Simulation summary

DFT (r2SCAN) run on Mg2Ni3Sn in R-3m finished: reflectance at a wavelength of 450 nm = 49 %, reflectance at a wavelength of 550 nm = 50 %, reflectance at a wavelength of 633 nm = 59 %, reflectance at a wavelength of 650 nm = 60 %